DFT results

RbMgAuSe2 (space group Cmme) / r2SCAN+rVV10 / Rb a-axis RMS displacement at 298 K 0.201 angstrom / root mean square displacement (RMSD) of Rb along the crystallographic b axis at 298 K 0.176 angstrom / r.m.s. amplitude of thermal vibration of Rb along the c-axis at T = 298 K 0.159 angstrom / Mg a-axis RMS displacement at 298 K 0.129 angstrom / root mean square displacement (RMSD) of Mg along the crystallographic b axis at 298 K 0.136 angstrom / r.m.s. amplitude of thermal vibration of Mg along the c-axis at T = 298 K 0.188 angstrom